DFT results

BaDy2CuO5 (space group Pnma) by r2SCAN -> phonon entropy at 50 K 17.1 J/(mol K), phonon entropy at 100 K 62.1 J/(mol K), phonon entropy at 200 K 149.4 J/(mol K), phonon entropy at 298 K 218.7 J/(mol K), phonon entropy at 600 K 360.9 J/(mol K), phonon entropy at 1000 K 472.5 J/(mol K)
Sc3ZrNi2 (space group Pmc21) by r2SCAN -> energy above hull (E_hull) 20 meV per atom, cohesive energy 4.84 eV atom⁻¹, Fermi-level density of states 0.95 per eV per atom, γ_band 13.38 mJ/(mol K²), theoretical density 5.11 g/cm^3
ZnAgMg (space group P6̄m2) by r2SCAN -> energy above hull (E_hull) 49 meV per atom, cohesive energy 2.14 eV atom⁻¹, Fermi-level density of states 0.26 per eV per atom, γ_band 1.83 mJ/(mol K²), theoretical density 6.32 g/cm^3
MgAg2Te2 (space group P-3m1) by PBEsol -> lowest optical phonon frequency at Γ (imaginary shown as negative) 66.89 1/cm, mean coefficient of linear thermal expansion at room temperature 19.00 ×10⁻⁶ K⁻¹, CTE perpendicular to c at room temperature 23.96 ×10⁻⁶ K⁻¹, c-axis coefficient of thermal expansion (CTE) at room temperature 9.079 ×10⁻⁶ K⁻¹, heat-capacity-weighted average of the mode Grüneisen parameters at room temperature 1.935, isobaric heat capacity at room temperature 125.70 J/(mol K)
NbSc₂Ge₂ (space group P4/mbm) by r2SCAN -> energy above hull (E_hull) 99 meV per atom, cohesive energy 5.18 eV atom⁻¹, Fermi-level density of states 0.34 per eV per atom, γ_band 4.00 mJ/(mol K²), theoretical density 5.79 g/cm^3
ZnCu₂Ti₂ (space group Cmmm) by r2SCAN -> energy above hull (E_hull) 45 meV per atom, cohesive energy 3.87 eV atom⁻¹, Fermi-level density of states 0.63 per eV per atom, γ_band 7.40 mJ/(mol K²), theoretical density 6.92 g/cm^3
InSc₂Si (space group P2₁/m) by r2SCAN -> energy above hull (E_hull) 106 meV per atom, cohesive energy 4.39 eV atom⁻¹, Fermi-level density of states 0.65 per eV per atom, γ_band 6.16 mJ/(mol K²), theoretical density 4.56 g/cm^3
Ag₂SiSeS₂ (space group Cmc2₁), element: Ag by a learned potential, harmonic, on a structure that the potential relaxed and DFT didn't -> upper-to-lower edge frequency ratio of the lowest phonon band gap (machine-learning potential, 1 if no gap) 1.12, zero-point energy from a machine-learned potential 37.5 meV per atom, vibrational entropy at 298 K by a learned potential 219.6 J/(mol K), centroid of the Ag partial VDOS from a machine-learned force field (MLFF) 70 1/cm, rms displacement of Ag along one axis at 298 K from a machine-learned potential 0.211 Å